formula & space group & case & experimental value & functional & result \\
\hline
tetragonal NbVO$_4$ & I4$_1$md & (310) face, outermost layer 2 O, subsurface 2 O, NbV and 2 O and, on the other side, outermost layer 2 O, subsurface NbV & - & r²SCAN+U & surface energy averaged over both terminations 1.17 J/m2; occupied surface-state energy referenced to the valence band top 0.64 eV; half the trace of the mean surface stress tensor (tensile positive) 0.7 N/m \\
orthorhombic CuBi & Pmma & (001) biaxial strain, ε = +2% & unstrained CuBi (phase not stated): band gap 0 eV (a metal, no gap) & r²SCAN+rVV10 & calculated bandgap energy 0.0 eV \\
hexagonal ZrRhGa & P$\bar{6}$m2 & - & - & DFT (PBEsol) & frequency of the lowest Γ-point optical mode (negative values denote imaginary frequencies) 92.40 cm⁻¹ \\
rhombohedral TlLaIn$_2$Cl$_6$ & R3 & - & - & r²SCAN+rVV10 & distance to the convex hull 89 meV per atom; E$_{coh}$ per atom 3.69 eV atom⁻¹; density 4.20 g/cm³; formation enthalpy with spin-orbit coupling -1.696 eV atom⁻¹ \\
monoclinic ordered BeZn$_{1.5}$Cd$_{0.5}$SeTe$_2$ & C2 & +1% [100] uniaxial strain & - & TASK & calculated minimum direct energy gap 2.540 eV \\
monoclinic AgGe$_2$Te$_3$ & C2/m & - & - & DFT (r2SCAN) & density 5.71 g/cm³; energy above the convex hull of competing phases 71 meV per atom; E$_{coh}$ per atom 2.91 eV atom⁻¹ \\
rhombohedral GaGeSe & R$\bar{3}$m & - & - & r²SCAN+rVV10 & Ga c-axis RMS displacement at 298 K 0.116 angstrom; Ga RMS displacement ⊥ c at 298 K 0.108 angstrom; Ge c-axis RMS displacement at 298 K 0.111 angstrom; Ge RMS displacement ⊥ c at 298 K 0.108 angstrom; Se c-axis RMS displacement at 298 K 0.121 angstrom; Se RMS displacement ⊥ c at 298 K 0.101 angstrom \\
C5H5ClIN & P21/m & -1.5% uniaxial strain along [001] & - & GW (G0W0@r²SCAN) & calculated minimum direct energy gap 4.701 eV \\